Calculated properties

Crystal	Symmetry	System	Functional	Result
FeO(OH)	R3m	-	r2SCAN+U+rVV10	shear modulus μ 40 GPa; modulus of elasticity 107 GPa
Ni4ScMg3	P4/mmm, No. 123	(110) face, 6.5 Å film	HSE	work function 3.95 eV
AuSr4Sb2	R-3m, No. 166	-	r2SCAN+rVV10	mean net atomic charge of Sr from Bader analysis 1.34 e; mean net atomic charge of Au from Bader analysis -1.26 e; mean net atomic charge of Sb from Bader analysis -2.05 e
Sn7Ir3Ca	R-3c, No. 167	-	r²SCAN	plasma energy ħω_p 2.70 eV; Fermi-surface rms average of vF 5.17 ×10⁵ m/s; electrical resistivity times electron MFP 36.5 ×10⁻¹⁶ Ω m²; lowest plasma frequency ωp 1.78 eV; maximum plasma frequency 3.06 eV; resistivity scaling figure of merit ρλ for the best axis 28.8 ×10⁻¹⁶ Ω m²
Rb3Li2UBr9	P-3m1	-	r2SCAN+U	site-projected magnetic moment of U 1.96 μ_B
Mn2Fe3Ni3	P4/mmm	-	r²SCAN	net spin moment 2.36 μB/atom
AgCd2GaSe4	Cm	(11-2) surface	r2SCAN+rVV10	E_surf 0.45 J/m^2
UBaTl2Cl8	Pmmm, No. 47	-	r2SCAN+rVV10	site-projected magnetic moment of U 1.90 μ_B
InAg2ScO4	P-3m1, No. 164	(10-10) face, 11.2 Å film	TM	surface electron affinity 4.53 eV
gamma-Mo4O11	Pnma, No. 62	-	r²SCAN	net spin moment 0.00 μB/atom
InMnRbCl4	P21/m, No. 11	-	r2SCAN+U+rVV10	energy above the hull (EAH) 61 meV atom⁻¹; density ρ 3.21 g/cm³
PtNiSi	Pnma, No. 62	-	r²SCAN	mean Bader basin volume V_Bader of Ni 12.2 Å^3; mean Bader basin volume V_Bader of Pt 20.5 Å^3; mean Bader basin volume V_Bader of Si 8.9 Å^3